DFT results

compound; symmetry; system; theory; result
HfZrCu2Ga2; P-3m1; 1 + 1 superlattice; r2SCAN; density of states within about 0.4 eV of the Fermi level 0.600 states/eV per atom
Sr2Pd3AgGa4; P-4m2, tetragonal; -; r2SCAN; "electrons per atom (filled shells, Pd 4d) 9.4; band centre from the Fermi level (filled shells, Pd 4d) -3.31 eV; electrons per atom (filled shells, Ag 4d) 9.7; band centre from the Fermi level (filled shells, Ag 4d) -5.44 eV; electrons per atom (filled shells, Ga 4s) 1.4; band centre from the Fermi level (filled shells, Ga 4s) -6.37 eV"
Bi3AsSe2; C2/c, monoclinic; -; r²SCAN+rVV10; calculated band gap 0.0 eV
AgMn2I6; P-31m, trigonal; -; r²SCAN+U+rVV10; calculated band gap with spin-orbit coupling 0.00 eV
HgGa4As4Se; R3m; -; G₀W₀@r²SCAN (with r²SCAN's spin-orbit coupling added); "calculated least direct gap by G0W0 with spin-orbit coupling 0.78 eV; calculated excess of the least direct gap over the band gap by G0W0 with spin-orbit coupling 0.00 eV"
selenium disulphide; C2, monoclinic; -; r²SCAN+rVV10; "field gradient Vzz (Se) -66.4 ×10²¹ V/m²; field gradient's asymmetry (Se) 0.34; field gradient Vzz (S) -26.4 ×10²¹ V/m²; field gradient's asymmetry (S) 0.50; quadrupole coupling size (S) 44.3 MHz; highest NQR line (S) 23.1 MHz"
Sr3IO7; Cm, monoclinic; -; HSE06; calculated band gap 2.9 eV
TiPd4Zn2In; P4/mmm, tetragonal; -; r2SCAN; "interband ε2 (0.5 eV) 44; interband ε2 (0.75 eV) 32; interband ε2 (1 eV) 21; interband ε2 (1.25 eV) 20; interband ε2 (1.5 eV) 17; interband ε2 (2 eV) 23"
ordered Ba0.75Sr0.25; Fm-3m, cubic; -; HSE06; calculated band gap 0.0 eV
TiN(100) [Fm-3m] with a TaAs2(20-1) [C2/m] overlayer; -; -; r²SCAN+rVV10; "work of separation 1.40 J/m²; shortest distance across 2.72 Å; contact potential 2.49 eV"
MnFeBr4; R-3m; -; r²SCAN+rVV10; largest spin moment on one atom 4.597 μB
TaSi3Ge4; P-43m; -; PET-OMat-S (machine-learned potential); "transverse speed of sound in a polycrystal 2.337 km/s; elastic Debye temperature 273.1 K"